SrLaMgTaO6 (space group Pc) by r²SCAN -> elastic modulus c<sub>46</sub> 1.8 GPa
Mg3Ni4Ga2 (space group C2/m) by r²SCAN -> elastic modulus c<sub>44</sub> 56.1 GPa, elastic modulus c<sub>55</sub> 26.1 GPa, elastic modulus c<sub>66</sub> 37.7 GPa, elastic modulus c<sub>15</sub> 5.8 GPa, elastic modulus c<sub>25</sub> 8.1 GPa, elastic modulus c<sub>35</sub> 3.4 GPa
tetragonal CaB<sub>2</sub>C<sub>2</sub> (space group I4/mcm) by r²SCAN -> elastic modulus c<sub>11</sub> 441 GPa, elastic modulus c<sub>12</sub> 228 GPa, elastic modulus c<sub>13</sub> 16.9 GPa, elastic modulus c<sub>33</sub> 152 GPa, elastic modulus c<sub>44</sub> 59.7 GPa, elastic modulus c<sub>66</sub> 218 GPa
tetragonal MnFeCo<sub>2</sub> intermetallic (space group P4/mmm) by r²SCAN -> elastic modulus c<sub>11</sub> 381 GPa, elastic modulus c<sub>12</sub> 89.2 GPa, elastic modulus c<sub>13</sub> 143 GPa, elastic modulus c<sub>33</sub> 329 GPa, elastic modulus c<sub>44</sub> 154 GPa, elastic modulus c<sub>66</sub> 91.7 GPa
monoclinic niobium vanadium cobalt germanide NbVCo<sub>2</sub>Ge<sub>2</sub> (space group Pm) by r²SCAN -> elastic modulus c<sub>46</sub> -0.4 GPa
rhombohedral lanthanum titanium oxide La<sub>4</sub>Ti<sub>3</sub>O<sub>12</sub> (space group R-3) by r²SCAN -> elastic modulus c<sub>15</sub> -3.1 GPa
monoclinic Nd<sub>5</sub>As<sub>4</sub>O<sub>12</sub>Cl<sub>3</sub> (space group P2/c) by r²SCAN -> elastic modulus c<sub>11</sub> 114 GPa, elastic modulus c<sub>12</sub> 58.9 GPa, elastic modulus c<sub>13</sub> 47.5 GPa, elastic modulus c<sub>22</sub> 159 GPa, elastic modulus c<sub>23</sub> 46.4 GPa, elastic modulus c<sub>33</sub> 129 GPa
monoclinic PtAu<sub>2</sub>In<sub>2</sub>Bi<sub>2</sub> intermetallic (space group C2/m) by r2SCAN+rVV10 -> elastic modulus c<sub>44</sub> 12.3 GPa, elastic modulus c<sub>55</sub> 23.1 GPa, elastic modulus c<sub>66</sub> 37.6 GPa, elastic modulus c<sub>15</sub> 4.4 GPa, elastic modulus c<sub>25</sub> -0.9 GPa, elastic modulus c<sub>35</sub> 15.5 GPa
monoclinic Ag<sub>2</sub>GeS<sub>3</sub> (space group P2<sub>1</sub>/c) by r²SCAN -> elastic modulus c<sub>44</sub> 15.2 GPa, elastic modulus c<sub>55</sub> 13.9 GPa, elastic modulus c<sub>66</sub> 12.4 GPa, elastic modulus c<sub>15</sub> 3.9 GPa, elastic modulus c<sub>25</sub> 4.0 GPa, elastic modulus c<sub>35</sub> 1.1 GPa
rhombohedral magnesium aluminum chromium sulfide Mg<sub>2</sub>AlCr<sub>3</sub>S<sub>8</sub> (space group R-3m) by r²SCAN -> elastic modulus c<sub>11</sub> 147 GPa, elastic modulus c<sub>12</sub> 64.7 GPa, elastic modulus c<sub>13</sub> 52.5 GPa, elastic modulus c<sub>33</sub> 157 GPa, elastic modulus c<sub>44</sub> 32.9 GPa, elastic modulus c<sub>14</sub> 13.4 GPa
monoclinic Y<sub>6</sub>PtTe<sub>3</sub>S<sub>2</sub> (space group C2/m) by r2SCAN+rVV10 -> elastic modulus c<sub>46</sub> 16.8 GPa
orthorhombic Ca<sub>2</sub>NiPdZn intermetallic (space group Imm2) by r²SCAN -> elastic modulus c<sub>11</sub> 119 GPa, elastic modulus c<sub>12</sub> 39.0 GPa, elastic modulus c<sub>13</sub> 67.0 GPa, elastic modulus c<sub>22</sub> 96.8 GPa, elastic modulus c<sub>23</sub> 37.0 GPa, elastic modulus c<sub>33</sub> 112 GPa
trigonal copper magnesium sulfide Cu<sub>2</sub>MgS<sub>2</sub> (space group P-3m1) by r²SCAN -> elastic modulus c<sub>11</sub> 143 GPa, elastic modulus c<sub>12</sub> 72.6 GPa, elastic modulus c<sub>13</sub> 56.5 GPa, elastic modulus c<sub>33</sub> 161 GPa, elastic modulus c<sub>44</sub> 43.2 GPa, elastic modulus c<sub>14</sub> 3.9 GPa
hexagonal barium copper zinc phosphide Ba<sub>2</sub>CuZn<sub>2</sub>P<sub>3</sub> (space group P6<sub>3</sub>/mmc) by r²SCAN -> elastic modulus c<sub>11</sub> 124 GPa, elastic modulus c<sub>12</sub> 30.7 GPa, elastic modulus c<sub>13</sub> 35.2 GPa, elastic modulus c<sub>33</sub> 129 GPa, elastic modulus c<sub>44</sub> 37.6 GPa
CaFeGe2O6 (space group C2/c) by r2SCAN+U -> elastic modulus c<sub>44</sub> 51.5 GPa, elastic modulus c<sub>55</sub> 36.8 GPa, elastic modulus c<sub>66</sub> 24.2 GPa, elastic modulus c<sub>15</sub> 12.1 GPa, elastic modulus c<sub>25</sub> 2.4 GPa, elastic modulus c<sub>35</sub> 12.4 GPa
orthorhombic MoNi<sub>2</sub>Rh intermetallic (space group Pnma) by r²SCAN -> elastic modulus c<sub>44</sub> 66.9 GPa, elastic modulus c<sub>55</sub> 88.4 GPa, elastic modulus c<sub>66</sub> 88.3 GPa
monoclinic ordered NiTe<sub>1.5</sub>Se<sub>0.5</sub> (space group C2/m) by r2SCAN+rVV10 -> elastic modulus c<sub>44</sub> 47.1 GPa, elastic modulus c<sub>55</sub> 30.6 GPa, elastic modulus c<sub>66</sub> 16.0 GPa, elastic modulus c<sub>15</sub> 18.9 GPa, elastic modulus c<sub>25</sub> 3.0 GPa, elastic modulus c<sub>35</sub> 28.0 GPa
cubic Mn<sub>2</sub>CrGa intermetallic (space group Fm-3m) by r²SCAN -> elastic modulus c<sub>11</sub> 121 GPa, elastic modulus c<sub>12</sub> 79.9 GPa, elastic modulus c<sub>44</sub> 91.2 GPa
monoclinic cobalt rhodium sulfide CoRhS<sub>4</sub> (space group P2<sub>1</sub>/c) by r²SCAN -> elastic modulus c<sub>11</sub> 230 GPa, elastic modulus c<sub>12</sub> 65.8 GPa, elastic modulus c<sub>13</sub> 68.0 GPa, elastic modulus c<sub>22</sub> 255 GPa, elastic modulus c<sub>23</sub> 62.7 GPa, elastic modulus c<sub>33</sub> 250 GPa
CaP2N4 (space group Cc) by r²SCAN -> elastic modulus c<sub>44</sub> 105 GPa, elastic modulus c<sub>55</sub> 125 GPa, elastic modulus c<sub>66</sub> 61.8 GPa, elastic modulus c<sub>15</sub> 2.8 GPa, elastic modulus c<sub>25</sub> 36.9 GPa, elastic modulus c<sub>35</sub> -3.6 GPa
triclinic HgGa<sub>2</sub>Se<sub>3</sub>S (space group P1) by r2SCAN+rVV10 -> elastic modulus c<sub>45</sub> -0.4 GPa, elastic modulus c<sub>46</sub> 0.1 GPa, elastic modulus c<sub>56</sub> 0.6 GPa
monoclinic Na<sub>2</sub>P<sub>2</sub>S<sub>6</sub> (space group P2<sub>1</sub>/m) by r²SCAN -> elastic modulus c<sub>44</sub> 7.6 GPa, elastic modulus c<sub>55</sub> 2.3 GPa, elastic modulus c<sub>66</sub> 3.9 GPa, elastic modulus c<sub>15</sub> 1.9 GPa, elastic modulus c<sub>25</sub> 1.4 GPa, elastic modulus c<sub>35</sub> -3.5 GPa
C7H4N2O2Se (space group P21) by r2SCAN+rVV10 -> elastic modulus c<sub>46</sub> -1.4 GPa
hexagonal ordered Ba<sub>0.5</sub>Ca<sub>0.5</sub>Ni<sub>2</sub>Si (space group P-6m2) by r²SCAN -> elastic modulus c<sub>11</sub> 191 GPa, elastic modulus c<sub>12</sub> 73.0 GPa, elastic modulus c<sub>13</sub> 34.3 GPa, elastic modulus c<sub>33</sub> 125 GPa, elastic modulus c<sub>44</sub> 13.9 GPa
α-CoC<sub>2</sub>O<sub>4</sub>·2H<sub>2</sub>O by r2SCAN+U+rVV10 -> elastic modulus c<sub>46</sub> -1.2 GPa
monoclinic diindium triselenide (In<sub>2</sub>Se<sub>3</sub>) (space group Cc) by r2SCAN+rVV10 and r2SCAN -> elastic modulus c<sub>46</sub> -6.8 GPa
monoclinic TlLaP<sub>2</sub>S<sub>6</sub> (space group P2<sub>1</sub>/c) by r2SCAN+rVV10 -> elastic modulus c<sub>44</sub> 22.2 GPa, elastic modulus c<sub>55</sub> 11.4 GPa, elastic modulus c<sub>66</sub> 10.0 GPa, elastic modulus c<sub>15</sub> -2.6 GPa, elastic modulus c<sub>25</sub> -4.4 GPa, elastic modulus c<sub>35</sub> -4.3 GPa
monoclinic barium bismuth arsenide Ba<sub>3</sub>BiAs (space group P2<sub>1</sub>/c) by r2SCAN+rVV10 -> elastic modulus c<sub>44</sub> 19.0 GPa, elastic modulus c<sub>55</sub> 8.8 GPa, elastic modulus c<sub>66</sub> 15.2 GPa, elastic modulus c<sub>15</sub> -2.6 GPa, elastic modulus c<sub>25</sub> -0.1 GPa, elastic modulus c<sub>35</sub> -8.1 GPa
LiNbO3-type LiUO<sub>3</sub> by r2SCAN+U -> elastic modulus c<sub>11</sub> 175 GPa, elastic modulus c<sub>12</sub> 55.9 GPa, elastic modulus c<sub>13</sub> 57.8 GPa, elastic modulus c<sub>33</sub> 141 GPa, elastic modulus c<sub>44</sub> 73.5 GPa, elastic modulus c<sub>14</sub> -19.7 GPa
monoclinic bismuth manganese oxide Bi<sub>3</sub>MnO<sub>7</sub> (space group Pm) by r2SCAN+U and HSE06 -> elastic modulus c<sub>44</sub> 54.5 GPa, elastic modulus c<sub>55</sub> 42.8 GPa, elastic modulus c<sub>66</sub> 57.0 GPa, elastic modulus c<sub>15</sub> -2.5 GPa, elastic modulus c<sub>25</sub> -16.2 GPa, elastic modulus c<sub>35</sub> -9.8 GPa
trigonal Ag<sub>5</sub>HgSbO<sub>6</sub> (space group P-31c) by r²SCAN -> elastic modulus c<sub>11</sub> 141 GPa, elastic modulus c<sub>12</sub> 104 GPa, elastic modulus c<sub>13</sub> 82.6 GPa, elastic modulus c<sub>33</sub> 230 GPa, elastic modulus c<sub>44</sub> 11.3 GPa, elastic modulus c<sub>15</sub> 1.5 GPa
AgMnS2 (space group C2/m) by r²SCAN (remark: elastically unstable) -> elastic modulus c<sub>11</sub> 92.0 GPa, elastic modulus c<sub>12</sub> 31.0 GPa, elastic modulus c<sub>13</sub> 45.7 GPa, elastic modulus c<sub>22</sub> 82.8 GPa, elastic modulus c<sub>23</sub> 47.9 GPa, elastic modulus c<sub>33</sub> 207 GPa